First-principles data

formula	symmetry	theory	result
Hg₃Ag	No. 65	SOGGA	near-Fermi-level density of states (DOS, window half-width ≈ 0.2 eV) 0.274 states/eV per atom; mean magnitude of the group velocity on the Fermi surface 11.17 10⁵ m/s
TiAgGa	No. 194	GGA-PBEsol	near-Fermi-level density of states (DOS, window half-width ≈ 0.2 eV) 0.886 states/eV per atom; G_Hill 57.27 GPa; Young's modulus (Voigt–Reuss–Hill average) 149.3 GPa; C11 232.1 GPa; C12 105.9 GPa; C13 75.80 GPa